Computed values

## R3c BiAlO3(11-20) on P-43m Cu3TaS4(110)
r2SCAN+rVV10 results
minimum distance across the interface d_min: 1.91 Å